DFT results

We ran PBEsol on tetragonal Sr3MgO4 (space group P4/mmm, no. 123) and found that its volume of the conventional unit cell (8 atoms) is 122.8 Å³ and its volume per atom is 15.35 Å³.

When orthorhombic Ta5Ru (space group Cmmm, no. 65) is calculated with PET-MAD-S 1.6 (machine-learned potential), the cell volume V is 205.7 Å³ and the number of formula units Z is 2.

When tetragonal Cu2GeAs2 (space group I-42d, no. 122) is calculated with r²SCAN, the unit cell volume is 371.9 Å³ and the number of formula units Z is 4.

When tetragonal ScFe2Ge2 (space group I4/mmm, no. 139) is calculated with r²SCAN, the unit cell volume (Z = 2) is 155.2 Å³.

We ran PBEsol on monoclinic Al6PAs5 (space group Cm, no. 8) and found that its unit-cell volume is 540.7 Å³ and its number of formula units Z is 2.

We ran HSEsol on monoclinic Ag4MgSnTe4 (space group Cm, no. 8) and found that its volume of the unit cell is 525.6 Å³ and its number of formula units Z is 2.

We ran r²SCAN on YMnNiSi2 (space group I-4m2) and found that its cell volume V is 158.2 Å³, its number of formula units Z is 2 and its volume per atom is 15.82 Å³.

When orthorhombic NiPdAu (space group Cmcm, no. 63) is calculated with r²SCAN, the volume of the conventional unit cell (12 atoms) is 174.0 Å³ and the volume per atom is 14.50 Å³.

When C10H26Co3N4O20P4 (space group P-1) is calculated with r2SCAN+U+rVV10, the cell volume (Z = 1) is 579.6 Å³ and the volume per atom is 8.650 Å³.

We ran r2SCAN+rVV10 on tetragonal KNa4H4F (space group I4/m, no. 87) and found that its cell volume (20 atoms) is 299.0 Å³.

When rhombohedral ZnGaSbTe (space group R3m, no. 160) is calculated with r2SCAN+rVV10, the unit cell volume (hexagonal axes) is 340.0 Å³ and the number of atoms in the cell is 12.

We ran PET-OMAD-S (machine-learned potential) on orthorhombic SnS (space group Pnma, no. 62) and found that its cell volume (Z = 4) is 185.6 Å³.